Calculated properties

* alpha-lithium aluminum oxide (R-3m): r²SCAN average on-site force constant of Li 63 N/m, average on-site force constant of Al 361 N/m, average on-site force constant of O 261 N/m